{"compound": "NaClF6", "space_group": "C2/m", "method": "r²SCAN + SOC", "r2SCAN band gap with spin-orbit coupling [eV]": 3.21}
{"compound": "C13H11ClN2O7", "space_group": "P-1", "method": "r²SCAN + SOC", "r2SCAN band gap with spin-orbit coupling [eV]": 2.68}
{"compound": "GaK3Sb2", "space_group": "Ibam", "method": "r²SCAN + SOC", "r2SCAN band gap with spin-orbit coupling [eV]": 0.90}
{"compound": "Ag4BrCl2F", "space_group": "Pmn21", "method": "r²SCAN + SOC", "r2SCAN band gap with spin-orbit coupling [eV]": 1.17}
{"compound": "K5Cs2O2Br3", "space_group": "I4/mmm", "method": "r²SCAN + SOC", "r2SCAN band gap with spin-orbit coupling [eV]": 1.63}
{"compound": "AlPd2Ti2Sb", "space_group": "I-42d", "method": "r²SCAN + SOC", "r2SCAN band gap with spin-orbit coupling [eV]": 0.64}
{"compound": "CuSe2Br", "space_group": "P21/c", "method": "r²SCAN + SOC", "r2SCAN band gap with spin-orbit coupling [eV]": 0.81}
{"compound": "ZnY2O4", "space_group": "Fd-3m", "method": "r²SCAN + SOC", "r2SCAN band gap with spin-orbit coupling [eV]": 3.18}